K3Sc3US8 [R-3m] / HSE06 hybrid DFT / calculated smallest direct gap: 2.39 eV